First-principles data

Mg5Au (space group P4/mmm) was studied in r²SCAN, where its unit cell volume (Z = 1) equals 125.7 Å³.
Within MS0, PdB (space group P-3m1) is found to have a unit cell volume of 43.37 Å³ and a number of formula units Z of 2.
Ga5Ba6N (space group R-3c) was studied in r²SCAN, where its unit cell volume (hexagonal axes, 72 atoms) equals 2270 Å³.
Within HSE06, Ir9Nb2Hf (space group P-3m1) is found to have a unit cell volume (Z = 1) of 177.4 Å³.
Ni4ScAs2 (space group P42/mnm) was studied in r²SCAN, where its unit cell volume equals 184.0 Å³ and its number of formula units Z equals 2.
SnSi3 (space group Fmm2) was studied in optB88-vdW, where its unit cell volume equals 405.2 Å³ and its number of formula units Z equals 4.
K2ZnSe2O6 (space group R-3m) was studied in r2SCAN+rVV10, where its unit cell volume (hexagonal axes) equals 480.8 Å³ and its number of formula units Z equals 3.
WCo8 (space group I4/mmm) was studied in HSE06, where its unit cell volume equals 220.4 Å³ and its number of atoms in the cell equals 18.
Within WC, Ag2CuIn (space group P3m1) is found to have a unit cell volume (Z = 1) of 68.82 Å³.
Within r2SCAN+U, NiMo2O6 (space group Pbcn) is found to have a unit cell volume of 392.0 Å³, a number of formula units Z of 4 and a volume per atom of 10.89 Å³.
SnTiS2Se2 (space group P3m1) was studied in PET-OMat-S+D3(BJ) (machine-learned potential), where its unit cell volume equals 133.0 Å³, its number of formula units Z equals 1 and its volume per atom equals 22.17 Å³.
Within GGA-PBE, Cr2KAs2 (space group I4/mmm) is found to have a unit cell volume (10 atoms) of 231.0 Å³.
Within r²SCAN, Fe53Ni (space group R32) is found to have a unit cell volume (hexagonal axes) of 1975 Å³, a number of atoms in the cell of 162 and a volume per atom of 12.19 Å³.
Within GGA-PBE, Cd2CaAs2 (space group P-3m1) is found to have a unit cell volume (5 atoms) of 124.0 Å³ and a volume per atom of 24.81 Å³.
Zn2Cd2S3Se (space group P3m1) was studied in MACE-MPA-0 (machine-learned potential), where its unit cell volume equals 192.9 Å³, its number of formula units Z equals 1 and its volume per atom equals 24.12 Å³.
Within HSE06, sodium metagermanate (space group P212121) is found to have a unit cell volume of 343.2 Å³ and a number of formula units Z of 4.